Computed values

r2SCAN run on LiTlCrO4 (#173) finished: electron effective mass for density of states calculations = 7.7 m_e, N_C (300 K) = 5.4e+20 cm⁻³, energy separation between the two lowest conduction bands = 0.06 eV, hole effective mass m_p* = 4.3 m_e, hole density-of-states effective mass = 5.5 m_e, effective valence band density of states (300 K) = 3.2e+20 cm⁻³
AM05 run on ordered PbS0.6Te0.4 (#12) finished: computed E_g^dir = 0.508 eV